First-principles data

formula  symmetry  functional  result
BAlIn2N3P  Amm2  AM05  cell volume V 214.9 Å³; number of formula units Z 2
IrAg7  Fm-3m, No. 225  GGA-PBEsol  conventional cell volume (Z = 4) 517.9 Å³
W2SiC  Pmm2, No. 25  GGA-PBEsol  unit-cell volume 51.63 Å³; number of atoms in the cell 4
ordered YSb0.2P0.8  Immm, No. 71  GGA-PBEsol  volume of the conventional unit cell 465.5 Å³; number of atoms in the cell 20; volume per atom 23.27 Å³
BiCuOS (bismuth copper oxysulfide)  P4/nmm, No. 129  HSE06+D3  volume of the conventional unit cell (Z = 2) 121.8 Å³; volume per atom 15.23 Å³
SrPtO3  Pnma, No. 62  r²SCAN+rVV10  unit cell volume 248.0 Å³; number of formula units Z 4
TaTi3C2N2  P-6m2, No. 187  PET-OMat-S (machine-learned potential)  unit cell volume 81.73 Å³; number of formula units Z 1; volume per atom 10.22 Å³
Tl4Ga4SeSTe6  Pm, No. 6  GGA-PBEsol  unit cell volume 434.3 Å³; number of atoms in the cell 16; volume per atom 27.14 Å³
LiYCSe  P2_1/c, No. 14  r²SCAN+rVV10  cell volume V 285.1 Å³; number of atoms in the cell 16
Bi2MoO5Cl2  P2/c, No. 13  r²SCAN+rVV10  volume of the conventional unit cell 665.2 Å³; number of atoms in the cell 40
TlCl (thallous chloride)  Pm-3m, No. 221  r2SCAN meta-GGA  cell volume V (Z = 1) 56.23 Å³
ZnFeNpO6  P-31c, No. 163  r²SCAN+U  unit-cell volume 206.8 Å³; number of atoms in the cell 18
O3-NaRhO2  -  GGA-PBEsol  unit cell volume (hexagonal axes) 128.6 Å³; number of atoms in the cell 12; volume per atom 10.71 Å³
Sc2Al3N5  Imm2  r2SCAN meta-GGA  unit cell volume 237.7 Å³; number of formula units Z 2; volume per atom 11.88 Å³
Ba2PdAs3  Fmmm, No. 69  r²SCAN+rVV10  unit cell volume 1294 Å³; number of formula units Z 8
TiCoSn  F-43m, No. 216  rev-vdW-DF2  cell volume 206.5 Å³; number of atoms in the cell 12